DFT results

We ran r2SCAN meta-GGA on Ca5MgGa2 in I4/mcm and found that its energy above hull is 37 meV/atom, its cohesive energy is 2.53 eV/atom, its states at Fermi level is 0.97 per eV per atom, its unenhanced Sommerfeld coefficient is 18.24 mJ/(mol K²) and its density is 2.38 g/cm³.
We ran r²SCAN+U on monoclinic Mn4LaCa3O12 in Pm, No. 6 and found that its energy above hull is 6 meV/atom, its states at Fermi level is 0.11 per eV per atom, its unenhanced Sommerfeld coefficient is 5.2 mJ/(mol K²) and its density is 5.15 g/cm³.
When hexagonal InNiTh in P-62m, No. 189 is calculated with r2SCAN meta-GGA, the energy above hull is 0.0 meV/atom, the cohesive energy is 4.85 eV/atom, the states at Fermi level is 0.51 per eV per atom, the unenhanced Sommerfeld coefficient is 3.57 mJ/(mol K²), the density is 10.47 g/cm³ and the formation energy with spin-orbit coupling is -0.535 eV/atom.
When Pt3Sb2 in P-3m1 is calculated with r2SCAN meta-GGA, the energy above hull is 90 meV/atom, the cohesive energy is 4.72 eV/atom, the states at Fermi level is 0.40 per eV per atom, the unenhanced Sommerfeld coefficient is 4.75 mJ/(mol K²), the density is 13.76 g/cm³ and the formation energy with spin-orbit coupling is -0.249 eV/atom.